Calculated properties

orthorhombic In2IrSc3 (Cmmm, no. 65) | r2SCAN | formation energy per atom -0.70 eV/atom
cubic Zn3Ni20B6 (Fm-3m, no. 225) | r2SCAN | formation energy per atom -0.27 eV/atom
trigonal Fe8Nb3Zr (P3m1, no. 156) | PBEsol | formation energy per atom -0.19 eV/atom
PbAs2S4 (R-3m) | rVV10 | formation energy per atom -0.30 eV/atom
triclinic C16H10HgN4O2 (P-1, no. 2) | rVV10 | formation energy per atom -0.13 eV/atom
normal spinel magnesium orthostannate (Fd-3m, no. 227) | HSE06 | formation energy per atom -2.35 eV/atom
Ba2MgReO6 (Fm-3m) | r2SCAN | formation energy per atom -2.71 eV/atom
monoclinic CdZnSr2O2S2 (Cm, no. 8) | SevenNet-0 (machine-learned potential) | formation energy per atom -1.75 eV/atom